Calculated properties

According to DFT-r2SCAN, ErPtSi (Pnma) has a reflectance at a wavelength of 450 nm of 39 %, a reflectance at a wavelength of 550 nm of 45 %, a reflectance at a wavelength of 633 nm of 44 % and a reflectance at a wavelength of 650 nm of 44 %.
According to DFT-r2SCAN, ZnGaSn2 (R3m) has a reflectance at a wavelength of 450 nm of 72 %, a reflectance at a wavelength of 550 nm of 69 %, a reflectance at a wavelength of 633 nm of 75 % and a reflectance at a wavelength of 650 nm of 76 %.
At the DFT-r2SCAN level, BaRhIrGa2 (P4/nmm) shows a reflectance at a wavelength of 450 nm of 57 %, a reflectance at a wavelength of 550 nm of 55 %, a reflectance at a wavelength of 633 nm of 54 % and a reflectance at a wavelength of 650 nm of 55 %.
At the DFT-r2SCAN level, ScNiPtSn (F-43m) shows a reflectance at a wavelength of 450 nm of 41 %, a reflectance at a wavelength of 550 nm of 41 %, a reflectance at a wavelength of 633 nm of 51 % and a reflectance at a wavelength of 650 nm of 51 %.